DFT-r2SCAN gives Zr3N2 (space group R-3m) an avg. Bader vol. (Zr) of 15.2 Å3 and an avg. Bader vol. (N) of 12.6 Å3. r2SCAN+rVV10 gives CuC10N2H6Br6 (space group P-1) an avg. Bader vol. (Cu) of 12.3 Å3, an avg. Bader vol. (C) of 9.9 Å3, an avg. Bader vol. (N) of 11.8 Å3, an avg. Bader vol. (H) of 6.2 Å3 and an avg. Bader vol. (Br) of 35.9 Å3. DFT-r2SCAN gives ScPtZn3 (space group P21/m) an avg. Bader vol. (Sc) of 11.4 Å3, an avg. Bader vol. (Pt) of 23.6 Å3 and an avg. Bader vol. (Zn) of 14.8 Å3. r2SCAN+rVV10 gives LiBBr4 (space group P-42c) an avg. Bader vol. (Li) of 3.8 Å3, an avg. Bader vol. (B) of 4.5 Å3 and an avg. Bader vol. (Br) of 38.2 Å3. DFT-r2SCAN gives TiTa (space group P21/m) an avg. Bader vol. (Ti) of 13.5 Å3 and an avg. Bader vol. (Ta) of 21.7 Å3. r2SCAN+rVV10 gives PuIBrF (space group R3m) an avg. Bader vol. (Pu) of 19.4 Å3, an avg. Bader vol. (I) of 43.4 Å3, an avg. Bader vol. (Br) of 36.0 Å3 and an avg. Bader vol. (F) of 11.4 Å3. DFT-r2SCAN gives La2Pd4As3Te (space group P-4m2) an avg. Bader vol. (La) of 22.4 Å3, an avg. Bader vol. (Pd) of 19.4 Å3, an avg. Bader vol. (As) of 20.5 Å3 and an avg. Bader vol. (Te) of 23.9 Å3. DFT-r2SCAN predicts that MnIr6Ga5 (space group Immm) has an avg. Bader vol. (Mn) of 9.3 Å3, an avg. Bader vol. (Ir) of 18.0 Å3 and an avg. Bader vol. (Ga) of 9.7 Å3. DFT-r2SCAN predicts that MgMnSe2 (space group R-3m) has an avg. Bader vol. (Mg) of 6.1 Å3, an avg. Bader vol. (Mn) of 12.5 Å3 and an avg. Bader vol. (Se) of 31.5 Å3. DFT-r2SCAN gives Fe2RhAu (space group I4/mmm) an avg. Bader vol. (Fe) of 10.8 Å3, an avg. Bader vol. (Rh) of 16.2 Å3 and an avg. Bader vol. (Au) of 18.3 Å3. DFT-r2SCAN predicts that CuGe13Si17P (space group Pm) has an avg. Bader vol. (Cu) of 15.5 Å3, an avg. Bader vol. (Ge) of 22.7 Å3, an avg. Bader vol. (Si) of 19.7 Å3 and an avg. Bader vol. (P) of 22.6 Å3. DFT-r2SCAN gives PbCu2GeS4 (space group I-42m) an avg. Bader vol. (Pb) of 25.4 Å3, an avg. Bader vol. (Cu) of 14.8 Å3, an avg. Bader vol. (Ge) of 13.1 Å3 and an avg. Bader vol. (S) of 24.9 Å3. DFT-r2SCAN gives Nb2FeNiSn2 (space group I-42d) an avg. Bader vol. (Nb) of 15.8 Å3, an avg. Bader vol. (Fe) of 15.3 Å3, an avg. Bader vol. (Ni) of 15.8 Å3 and an avg. Bader vol. (Sn) of 21.4 Å3. DFT-r2SCAN gives Ti3PtGa2 (space group P4/mmm) an avg. Bader vol. (Ti) of 11.2 Å3, an avg. Bader vol. (Pt) of 20.9 Å3 and an avg. Bader vol. (Ga) of 19.3 Å3. DFT-r2SCAN gives elpasolite K2NaAlH6 an avg. Bader vol. (K) of 19.8 Å3, an avg. Bader vol. (Na) of 9.4 Å3, an avg. Bader vol. (Al) of 4.7 Å3 and an avg. Bader vol. (H) of 12.7 Å3. DFT-r2SCAN predicts that HfZn2Ga2 (space group Cmcm) has an avg. Bader vol. (Hf) of 14.9 Å3, an avg. Bader vol. (Zn) of 14.6 Å3 and an avg. Bader vol. (Ga) of 18.0 Å3. DFT-r2SCAN gives Sn5O2(PO4)2 (space group P-1) an avg. Bader vol. (Sn) of 25.8 Å3, an avg. Bader vol. (P) of 2.8 Å3 and an avg. Bader vol. (O) of 15.7 Å3. DFT-r2SCAN gives Sr2Mg(OH)6 (space group P21/c) an avg. Bader vol. (Sr) of 16.3 Å3, an avg. Bader vol. (Mg) of 4.7 Å3, an avg. Bader vol. (O) of 15.4 Å3 and an avg. Bader vol. (H) of 2.2 Å3. DFT-r2SCAN predicts that Ti4ZnC2As (space group P-6m2) has an avg. Bader vol. (Ti) of 9.6 Å3, an avg. Bader vol. (Zn) of 22.3 Å3, an avg. Bader vol. (C) of 13.4 Å3 and an avg. Bader vol. (As) of 20.7 Å3. DFT-r2SCAN predicts that CsGdBeF6 (space group P21/m) has an avg. Bader vol. (Cs) of 33.0 Å3, an avg. Bader vol. (Gd) of 13.7 Å3, an avg. Bader vol. (Be) of 1.3 Å3 and an avg. Bader vol. (F) of 14.7 Å3. DFT-r2SCAN gives Sr2MnN2 (space group C2/m) an avg. Bader vol. (Sr) of 19.0 Å3, an avg. Bader vol. (Mn) of 17.8 Å3 and an avg. Bader vol. (N) of 17.6 Å3. DFT-r2SCAN gives CaPt4Ga6 (space group P-6m2) an avg. Bader vol. (Ca) of 13.6 Å3, an avg. Bader vol. (Pt) of 22.9 Å3 and an avg. Bader vol. (Ga) of 13.6 Å3. DFT-r2SCAN gives BaCaAu3 (space group Cmcm) an avg. Bader vol. (Ba) of 25.9 Å3, an avg. Bader vol. (Ca) of 14.9 Å3 and an avg. Bader vol. (Au) of 31.6 Å3. DFT-r2SCAN gives CaAg2P4O12 (space group P4/nbm) an avg. Bader vol. (Ag) of 18.6 Å3, an avg. Bader vol. (Ca) of 11.9 Å3, an avg. Bader vol. (P) of 2.9 Å3 and an avg. Bader vol. (O) of 14.7 Å3. DFT-r2SCAN predicts that topaz-type Al2GeO4F2 has an avg. Bader vol. (Al) of 3.1 Å3, an avg. Bader vol. (Ge) of 7.5 Å3, an avg. Bader vol. (O) of 13.2 Å3 and an avg. Bader vol. (F) of 12.4 Å3. DFT-r2SCAN gives La2NiPtP2 (space group P-6m2) an avg. Bader vol. (La) of 20.7 Å3, an avg. Bader vol. (Ni) of 16.0 Å3, an avg. Bader vol. (Pt) of 22.8 Å3 and an avg. Bader vol. (P) of 20.8 Å3. r2SCAN+U gives Fe5Nb(PO4)6 (space group P1) an avg. Bader vol. (Fe) of 8.9 Å3, an avg. Bader vol. (Nb) of 8.9 Å3, an avg. Bader vol. (P) of 2.8 Å3 and an avg. Bader vol. (O) of 15.3 Å3. DFT-r2SCAN gives La5CO4 (space group Immm) an avg. Bader vol. (La) of 20.9 Å3, an avg. Bader vol. (C) of 18.3 Å3 and an avg. Bader vol. (O) of 13.9 Å3. r2SCAN+rVV10 predicts that sulvanite-type copper vanadium telluride (space group P-43m) has an avg. Bader vol. (Cu) of 15.7 Å3, an avg. Bader vol. (V) of 11.7 Å3 and an avg. Bader vol. (Te) of 35.3 Å3. DFT-r2SCAN gives YTa6C3S6 (space group C2/m) an avg. Bader vol. (Y) of 15.0 Å3, an avg. Bader vol. (Ta) of 11.7 Å3, an avg. Bader vol. (C) of 11.8 Å3 and an avg. Bader vol. (S) of 24.6 Å3. DFT-r2SCAN predicts that Ba2Sc3Sn4 (space group P21/c) has an avg. Bader vol. (Ba) of 27.9 Å3, an avg. Bader vol. (Sc) of 14.8 Å3 and an avg. Bader vol. (Sn) of 41.6 Å3. r2SCAN+rVV10 gives C8H17Cl4N3O4Sn (space group Ima2) an avg. Bader vol. (N) of 11.0 Å3, an avg. Bader vol. (H) of 5.1 Å3, an avg. Bader vol. (Sn) of 11.6 Å3, an avg. Bader vol. (C) of 7.3 Å3, an avg. Bader vol. (O) of 16.6 Å3 and an avg. Bader vol. (Cl) of 35.6 Å3.